Simulation summary

We ran DFT (r2SCAN) on RaMgSi in P4/nmm and found that its energy above the convex hull is 0.0 meV per atom, its cohesive energy per atom is 2.98 eV atom⁻¹, its total DOS at the Fermi energy is 0.09 per eV per atom, its unrenormalized Sommerfeld coefficient γ0 is 0.63 mJ/(mol K²), its ρ_calc is 5.14 g/cm^3 and its formation energy with SOC is -0.370 eV atom⁻¹.
We ran DFT (r2SCAN) on CaSc2GaO in P4/mmm and found that its energy above the convex hull is 80 meV per atom, its cohesive energy per atom is 4.70 eV atom⁻¹, its total DOS at the Fermi energy is 0.45 per eV per atom, its unrenormalized Sommerfeld coefficient γ0 is 5.25 mJ/(mol K²) and its ρ_calc is 4.02 g/cm^3.
When Ni1 Pd8 Pt2 in C2/m, no. 12 is calculated with DFT (r2SCAN), the energy above the convex hull is 28 meV per atom, the cohesive energy per atom is 4.45 eV atom⁻¹, the total DOS at the Fermi energy is 1.15 per eV per atom, the unrenormalized Sommerfeld coefficient γ0 is 29.9 mJ/(mol K²), the ρ_calc is 13.34 g/cm^3 and the formation energy with SOC is -0.018 eV atom⁻¹.
When Al2 Sc1 Ti2 in P4/mbm, no. 127 is calculated with DFT (r2SCAN), the energy above the convex hull is 76 meV per atom, the cohesive energy per atom is 4.44 eV atom⁻¹, the total DOS at the Fermi energy is 1.20 per eV per atom, the unrenormalized Sommerfeld coefficient γ0 is 14.10 mJ/(mol K²) and the ρ_calc is 3.53 g/cm^3.
When Hf5 P8 Sc3 in R3̄m, no. 166 is calculated with DFT (r2SCAN), the energy above the convex hull is 20 meV per atom, the cohesive energy per atom is 5.96 eV atom⁻¹, the total DOS at the Fermi energy is 0.36 per eV per atom, the unrenormalized Sommerfeld coefficient γ0 is 13.4 mJ/(mol K²), the ρ_calc is 7.31 g/cm^3 and the formation energy with SOC is -1.524 eV atom⁻¹.
We ran DFT (r2SCAN) on P1 Rh1 Ti1 in P6̄2m, no. 189 and found that its energy above the convex hull is 55 meV per atom, its cohesive energy per atom is 5.70 eV atom⁻¹, its total DOS at the Fermi energy is 0.41 per eV per atom, its unrenormalized Sommerfeld coefficient γ0 is 2.88 mJ/(mol K²) and its ρ_calc is 7.32 g/cm^3.
When Al6 Ga1 Zn8 in P3̄, no. 147 is calculated with DFT (r2SCAN), the energy above the convex hull is 120 meV per atom, the cohesive energy per atom is 2.29 eV atom⁻¹, the total DOS at the Fermi energy is 0.33 per eV per atom, the unrenormalized Sommerfeld coefficient γ0 is 11.6 mJ/(mol K²) and the ρ_calc is 5.19 g/cm^3.
When Ca2TaPt4Ge3 in P-4m2 is calculated with DFT (r2SCAN), the energy above the convex hull is 67 meV per atom, the cohesive energy per atom is 5.45 eV atom⁻¹, the total DOS at the Fermi energy is 0.64 per eV per atom, the unrenormalized Sommerfeld coefficient γ0 is 15.0 mJ/(mol K²), the ρ_calc is 11.1 g/cm^3 and the formation energy with SOC is -0.786 eV atom⁻¹.
We ran DFT (r2SCAN) on C6 Cl3 Gd5 in C2/m, no. 12 and found that its energy above the convex hull is 0.0 meV per atom, its cohesive energy per atom is 6.07 eV atom⁻¹, its total DOS at the Fermi energy is 0.24 per eV per atom, its unrenormalized Sommerfeld coefficient γ0 is 8.0 mJ/(mol K²) and its ρ_calc is 6.16 g/cm^3.
When Ir1 O6 Ra2 Sc1 in Fm3̄m, no. 225 is calculated with DFT (r2SCAN), the energy above the convex hull is 0.0 meV per atom, the cohesive energy per atom is 5.66 eV atom⁻¹, the total DOS at the Fermi energy is 0.28 per eV per atom, the unrenormalized Sommerfeld coefficient γ0 is 6.7 mJ/(mol K²), the ρ_calc is 9.30 g/cm^3 and the formation energy with SOC is -2.554 eV atom⁻¹.
We ran DFT (r2SCAN) on Ga1 Pt1 V1 in Cmmm, no. 65 and found that its energy above the convex hull is 60 meV per atom, its cohesive energy per atom is 4.97 eV atom⁻¹, its total DOS at the Fermi energy is 0.44 per eV per atom, its unrenormalized Sommerfeld coefficient γ0 is 3.12 mJ/(mol K²), its ρ_calc is 12.09 g/cm^3 and its formation energy with SOC is -0.555 eV atom⁻¹.
When YHf3Fe8 in R3m is calculated with DFT (r2SCAN), the energy above the convex hull is 32 meV per atom, the cohesive energy per atom is 5.21 eV atom⁻¹, the total DOS at the Fermi energy is 0.52 per eV per atom, the unrenormalized Sommerfeld coefficient γ0 is 14.6 mJ/(mol K²), the ρ_calc is 9.89 g/cm^3 and the formation energy with SOC is -0.167 eV atom⁻¹.
When Y3Zn2Al3 in Cmcm is calculated with DFT (r2SCAN), the energy above the convex hull is 7 meV per atom, the cohesive energy per atom is 3.76 eV atom⁻¹, the total DOS at the Fermi energy is 0.46 per eV per atom, the unrenormalized Sommerfeld coefficient γ0 is 8.64 mJ/(mol K²) and the ρ_calc is 4.61 g/cm^3.
When C3 P1 Sc6 in P2₁/m, no. 11 is calculated with DFT (r2SCAN), the energy above the convex hull is 64 meV per atom, the cohesive energy per atom is 5.83 eV atom⁻¹, the total DOS at the Fermi energy is 0.40 per eV per atom, the unrenormalized Sommerfeld coefficient γ0 is 9.5 mJ/(mol K²) and the ρ_calc is 3.58 g/cm^3.
We ran r²SCAN+rVV10 on La2 P1 Sn1 in Cmcm, no. 63 and found that its energy above the convex hull is 27 meV per atom, its cohesive energy per atom is 5.22 eV atom⁻¹, its total DOS at the Fermi energy is 0.48 per eV per atom, its unrenormalized Sommerfeld coefficient γ0 is 4.48 mJ/(mol K²), its ρ_calc is 5.94 g/cm^3 and its formation energy with SOC is -1.357 eV atom⁻¹.
We ran DFT (r2SCAN) on BaPtGa4 in Pmma and found that its energy above the convex hull is 94 meV per atom, its cohesive energy per atom is 3.74 eV atom⁻¹, its total DOS at the Fermi energy is 0.27 per eV per atom, its unrenormalized Sommerfeld coefficient γ0 is 3.84 mJ/(mol K²), its ρ_calc is 7.80 g/cm^3 and its formation energy with SOC is -0.555 eV atom⁻¹.